Computed values

[HSE06] h-BN in P63/mmc, C on N's site next to a vacancy of B (remark: C_N–v_B(+2) can rearrange into a lower defect; C_N–v_B can rearrange into a lower defect; v_B can rearrange into a lower defect): association energy (positive if bound) for (C_N-Vac_B)^{+2} from C_N^{+1} + Vac_B^{0} + h⁺ = 7.50 eV
[r2SCAN] ScHf3Ti2 in P-62m, no. 189: worst-axis ρ_0λ = 28.4 ×10⁻¹⁶ Ω m²
[PBEsol] zircon-type HfSiO4, +3% biaxial strain parallel to (001): lowest zone-center optical phonon frequency (negative if imaginary) = 154.1 cm-1, average ε_∞ = 3.963, n_∞ (orientational average) = 1.991, extraordinary minus ordinary refractive index = 0.079; vs expt.: unstrained HfSiO4 (phase not stated): electronic permittivity 3.8
[r2SCAN+rVV10 with HSE06 band edges] KAgO(110) [I4/mmm]/Ge2As2Te5(0001) [P-3m1]: VBM of KAgO relative to Ge2As2Te5 = -0.39 eV, CBM of KAgO relative to Ge2As2Te5 = 2.11 eV
[r2SCAN+U] LiAlVF6 in P-31c, no. 163: total magnetic moment per atom = 0.0 μB/atom
[HSE06] Pb4Se2STe in Cm, +2% uniaxial strain along [001]: cell volume per atom = 30 Å^3/atom
[r2SCAN] CrB-type NbB in Cmcm, no. 63: λ_dip (reflectance) = 420 nm, reflectance at the local minimum of the reflection spectrum = 42 %
[r2SCAN] hexagonal GaN, pair made of sulfur at the nitrogen position and manganese at the gallium position: charge-state transition level (+2/+1) referenced to the VBM = 0.24 eV, charge-state transition level (+1/0) referenced to the VBM = 1.02 eV
[r2SCAN] HfCrCo in Imma: magnitude of e²qQ/h at the Cr site = 11.9 MHz, highest zero-field quadrupole resonance frequency of the Cr nuclei = 6.69 MHz, Co-site V_zz = 2.22 ×10²¹ V/m², η of the EFG at Co = 0.38, magnitude of e²qQ/h at the Co site = 22.6 MHz, highest zero-field quadrupole resonance frequency of the Co nuclei = 4.77 MHz
[r2SCAN] Pd8InSn2 in C2/m, no. 12: unscreened plasma energy of the conduction electrons = 5.55 eV, smallest eigenvalue of the unscreened plasma frequency tensor = 5.41 eV, negative of the ratio of the real to the imaginary part of the permittivity at 633 nm = 0.37, solar absorptance of an opaque sample = 35 %, visible light transmittance of a 10 nm film = 31 %, width of the hyperbolic region = 0.00 eV
[r2SCAN] Hf5Al3N in P6_3/mcm, no. 193: cell volume per atom = 18 Å^3/atom
[GAM] In6AlAs5Sb2 in R3m, no. 160 (remark: doubtful: it includes the strain energy of another functional's geometry): ΔE_f = 0.0 eV per atom
[r2SCAN+rVV10 shifted to the HSE06 gap] K2LiAlBi2 in Ibam, no. 72: refractive index for 589 nm light polarised parallel to the a-axis = 3.65, b-axis refractive index at 589 nm = 3.52, refractive index n_c at 589 nm = 3.98
[r2SCAN] NaNbO3 in R3c, at 600 K: cubic-to-harmonic force ratio in percent at classical thermal displacements = 22, percentage contribution of four-phonon processes to the scattering of heat-carrying phonons = 20, percentage contribution of tunneling to thermal conductivity = 38
[r2SCAN] Ca3CuAl3Sn2 in P-62m, no. 189: average net Bader charge per Ca atom = 1.33 e, average net Bader charge per Cu atom = -1.29 e, average net Bader charge per Al atom = 0.28 e, average net Bader charge per Sn atom = -1.78 e
[r2SCAN] CsNaCrCl6 in P312, no. 149: total magnetic moment per atom = 0.2 μB/atom
[r2SCAN+U+rVV10] Co(O2)F2 in P2/c, no. 13: Co 3d orbital occupancy per atom = 7.1, barycentre of the filled part of the Co 3d band referenced to the valence band edge E_v = -2.25 eV, O 2p orbital occupancy per atom = 3.7, barycentre of the filled part of the O 2p band referenced to the valence band edge E_v = -4.61 eV, F 2p orbital occupancy per atom = 5.7, barycentre of the filled part of the F 2p band referenced to the valence band edge E_v = -4.13 eV
[r2SCAN] In3Al2As4Sb in R3m, no. 160: density = 4.968 g cm⁻³, average nearest-neighbor distance ⟨d_NN⟩ = 2.563 Å, unit cell dimension a = 4.254 Å, unit-cell edge length c = 52.44 Å, average nearest-neighbor distance at the 4-coordinate In site = 2.668 Å
[HSE06] CuCoBrCl3 in P1: computed minimum direct band gap = 2.22 eV
[r2SCAN+D3(BJ)+SOC] Sr5N2S2 in C2/m, no. 12 (remark: doubtful: it includes the strain energy of another functional's geometry): ΔE_f = -1.5 eV per atom
[r2SCAN] LaAgO2 in R-3m, no. 166: effective mass of electrons in the (001) plane = 0.98 m_e, electron effective mass along [001] = 0.63 m_e
[r2SCAN + spin-orbit coupling] Ti3NbCo in C2/m, no. 12: spin magnetisation = 0.08 T
[r2SCAN] Sr3Ca7Ga4 in C2/m, no. 12: total magnetic moment per atom = 0.0 μB/atom
[r2SCAN] Pd5Sn in C2/m, no. 12: unscreened plasma energy of the conduction electrons = 4.87 eV, smallest eigenvalue of the unscreened plasma frequency tensor = 4.69 eV, negative of the ratio of the real to the imaginary part of the permittivity at 633 nm = 0.48, solar absorptance of an opaque sample = 33 %, visible light transmittance of a 10 nm film = 25 %, width of the hyperbolic region = 0.00 eV